DFT results

| compound | symmetry | theory | result |
|---|---|---|---|
| bismuth gold telluride BiAuTe₂ | Pnma | r²SCAN+rVV10 | cell volume V 520.6 Å³; number of formula units Z 4; volume per atom 32.54 Å³ |
| MgAl₂Se₄ spinel | - | r²SCAN+rVV10 | cell volume V (56 atoms) 1234 Å³; volume per atom 22.04 Å³ |
| ordered Mn₅Sn₁.₅Ge₁.₅ | P-62m | DFT-r2SCAN | cell volume V 256.5 Å³; number of atoms in the cell 16; volume per atom 16.03 Å³ |
| CdHgTe2 | P3m1 | Stillinger-Weber (force field) | cell volume V 135.4 Å³; number of formula units Z 1 |
| calcium nickel arsenide CaNi₂As₂ | I4/mmm | DFT-r2SCAN | cell volume V 163.1 Å³; number of formula units Z 2 |
| zirconium niobium boride ZrNbB₂ | Amm2 | DFT-r2SCAN | cell volume V (Z = 2) 99.60 Å³; volume per atom 12.45 Å³ |
| calcium copper osmium oxide Ca₂CuOsO₆ | P2₁/c | DFT-r2SCAN | cell volume V 227.6 Å³; number of formula units Z 2 |
| Al4 Bi1 P3 | I-42m | optB88-vdW | cell volume V (Z = 2) 380.0 Å³; volume per atom 23.75 Å³ |